[r2SCAN] Ni3Co3Ta2 (space group Pmmm): elastic constant (C44) = 163 GPa, elastic constant (C55) = 163 GPa, elastic constant (C66) = 153 GPa
[r2SCAN] PdV, thin (001)-oriented layer, about 12 Å thick, with cobalt in place of the outermost palladium: work function = 4.55 eV
[r2SCAN+rVV10] C8H12O4 (space group P-1): energy above hull = 175 meV/atom, cohesive energy = 4.62 eV/atom, density = 1.52 g/cm³
[r2SCAN+rVV10] C5H4N2O5Pb(001) (space group P2_1/c), terminated by H (out of PbH2O), with H (out of PbH2O), O (out of CO2N), H (out of CHON), CON (out of CHON), C3O, CON (out of CO2N), H, PbHO (out of PbH2O), PbHO (out of PbH2O) and H beneath, from the bulk band edges: surface electron affinity = 2.81 eV
[rVV10] CuSiSO2 (space group Pmc2_1), P = 2 GPa (remark: doubtful: the k-mesh, or the interpolation on it, may be too coarse): net moment = 0.08 μB/atom
[HSE06] NiTa2 (space group Fmmm): lowest optical phonon at the zone centre (negative if imaginary) = 85.48 cm⁻¹
[r2SCAN] Yb2Te2S2O13 (space group P-1): hole mass (along c) = 24 m_e, hole mass (at 24° from [1−10]) = 41 m_e
[r2SCAN and r2SCAN+rVV10] Ba3Ta2S8 (space group P2/m) (remark: has imaginary modes): electronic permittivity = 7.02, refractive index = 2.65, birefringence = 0.092, reflectance below the gap = 0.204, electronic polarisability = 52.0 Å³ per formula unit, highest polar longitudinal frequency = 439 cm-1
[HSE06] HfGeSe4 (space group Cmc2_1): calculated layer band gap = 1.76 eV
[rev-vdW-DF2] rock-salt VO (space group Fm-3m) (remark: in its own antiferromagnetic order): net moment = 0.00 μB/atom
[r2SCAN] Ag2SrF4 (space group C2/m): hole mass (along b) = 8.7 m_e, hole mass (along a) = 35 m_e
[r2SCAN] Al2GeS (space group I-42d), P = 2 GPa: mean electron mass = 0.31 m_e
[HSE06] Sb2AsS2 (space group C2/m), Sb 3d5/2 level: binding energy from the valence band top = 526.15 eV
[r2SCAN with HSE06 band edges] K3Ge(OH)S3·H2O (space group P-1), V_K, 2i site at (0.25, 0.74, 0.44) (remark: further charges may be stable): zero phonon line (electron capture at charge 0) = 3.14 eV, relaxation energy (electron capture at charge 0) = 1.06 eV, mean phonon energy (electron capture at charge 0) = 63 meV, classical barrier to nonradiative capture (electron capture at charge 0) = 1.02 eV, emission peak if radiative (electron capture at charge 0) = 2.08 eV, emission width at 300 K (electron capture at charge 0) = 0.66 eV
[r2SCAN+rVV10] C12H12F5NO4Ti (space group P-1): quadrupole coupling size (Ti) = 28.9 MHz, highest NQR line (Ti) = 5.94 MHz
[HSE06] WGaCoO6 (space group P4_2nm): calculated band gap = 2.87 eV
[r2SCAN+rVV10] Ba2BS6 (space group P2_1/c): bulk modulus = 32 GPa
[r2SCAN] SnTa3P6O24 (space group R3): bulk modulus = 68 GPa
[HSE06] Lu4NO3 (space group Pm-3m), lattice parameters set to Sc4NO3 values: calculated band gap = 0.00 eV
[r2SCAN] Mn5GeSi2(110) (space group Cmcm): surface energy = 1.74 J/m2
[PBEsol] AlHg2LiSe4 (space group I-4): bulk modulus = 44 GPa
[G0W0@r2SCAN] AlGeSe (space group R-3m): complexity factor of the holes by G0W0 = 3.7, hole mass by G0W0, in the lightest direction = 0.19 mₑ, assured complexity factor of the holes by G0W0 = 3.7, assured density-of-states mass of the holes by G0W0 = 0.67 mₑ
[r2SCAN shifted to the HSE06 gap] CaAl2SiO4(OH)4 (space group I41/a): onset of direct absorption at 1 per μm = 7.22 eV, calculated onset above band gap = 0.52 eV, onset of direct absorption at 10 per μm = 7.79 eV, direct absorption at 589 nm = 0.00 per μm, efficiency of an ideal solar cell 0.5 μm thick by direct absorption = 0.0 %
[r2SCAN+rVV10] C10H12CoN2O8P2 (space group P-1): net moment = 0.00 μB/atom